DFT results

tetragonal Sc-Ni-Sn compound Sc2Ni2Sn (P4/mbm, no. 127) by PET-OMat-S (machine-learned potential) => volume of the unit cell (10 atoms) 170.8 Å³
rutile-type ZrO2 (P42/mnm) by DFT (PBEsol) => unit cell volume (Z = 2) 76.29 Å³